Ti2RuOs3Ge2 [Pn-3m, no. 224] by r²SCAN → cell volume 224.2 Å³, number of formula units Z 2
MoPt5Cu4 [P4/mmm, no. 123] by EAM (force field) → unit cell volume 134.1 Å³, number of atoms in the cell 10
Cs2KLi3Se3O12 [Imm2, no. 44] by SevenNet-0 (machine-learned potential) → conventional cell volume (Z = 2) 848.7 Å³
Ti4Ta4W3 [C2/m, no. 12] by MACE-MPA-0 (machine-learned potential) → cell volume V 374.8 Å³, number of atoms in the cell 22
body-centered tetragonal boron nitride by r²SCAN → unit cell volume 49.20 Å³, number of formula units Z 4
NbMo [Cmme, no. 67] by PBEsol → unit cell volume (Z = 4) 130.7 Å³, volume per atom 16.33 Å³
LuInAl2As4 [P4/mmm] by PET-OMAD-S (machine-learned potential) → conventional cell volume 164.8 Å³, number of atoms in the cell 8, volume per atom 20.60 Å³
ordered Sn0.6Si0.4 [Cm, no. 8] by r²SCAN → volume of the unit cell (20 atoms) 570.5 Å³
TaNb2HfC4 [P3m1, no. 156] by PBEsol → cell volume (8 atoms) 106.5 Å³
K2BrI [R-3m, no. 166] by HSE06 → unit cell volume (hexagonal axes) 493.9 Å³, number of formula units Z 3, volume per atom 41.16 Å³
TiNbMoCo [F-43m] by r²SCAN → unit cell volume 240.0 Å³, number of atoms in the cell 16
Y3MgN3 [P4/mmm, no. 123] by r²SCAN → unit cell volume 110.3 Å³, number of formula units Z 1